Computed values

compound	space group	method	Re(ε) at 633 nm	absorptive part ε_2 of the complex permittivity for 633 nm light
Y4SbSe2	Cmcm	r2SCAN+rVV10	-0.44	11